Calculated properties

BaPbBr2F2 [P4mm] | DFT-r2SCAN | ΔE_hull 15 meV atom⁻¹ | cohesive energy 4.18 eV/atom | mass per unit volume 6.29 g/cm3 | formation energy E_f calculated with spin–orbit coupling (SOC) -2.574 eV/atom